DFT results

[r2SCAN] pyrite-type lead dioxide, point defect Hf_Pb, 1 out of 8 (remark: doubtful): ⟨dNN⟩ (dopant site, 6-fold coordination) = 2.116 Å